crystal & space group & system & method & volume [Å³ per atom] \\
\hline
Rb3YPu2Se6 & C2/m & - & r2SCAN+rVV10 & 31.2 \\
orthorhombic Zr$_2$TiCo$_6$Sn$_3$ & Immm & - & r2SCAN meta-GGA & 14.9 \\
monoclinic Rb$_2$Cr$_3$Te$_6$ & C2/m & - & r2SCAN meta-GGA & 32.6 \\
triclinic LiAg$_6$F$_{12}$ & P$\bar{1}$ & - & r2SCAN meta-GGA & 13.9 \\
LiNiTc2O8 & P-3m1 & - & r2SCAN+U & 12.7 \\
tetragonal In$_2$BP$_3$ & I$\bar{4}$m2 & +1.5% uniaxial strain along [001] & TPSS & 20.8 \\
tetragonal ordered IrGa$_{0.2}$Al$_{0.8}$ & P4/mmm & - & SOGGA & 13.4 \\
Cs4Cd3F10 & I4/mmm & - & r2SCAN meta-GGA & 19.2 \\
orthorhombic YBiGaSbO$_7$ & Imma & - & r2SCAN meta-GGA & 12.4 \\
tetragonal RuIn$_2$ & P4/mmm & - & r2SCAN meta-GGA & 21.1 \\
trigonal KMnFeCl$_6$ & P312 & - & r2SCAN+U+rVV10 & 26.4 \\
Ni$_x$Cr$_{1-x}$O (x = 0.938) & Fm$\bar{3}$m & random alloy & r2SCAN+U & 9.2 \\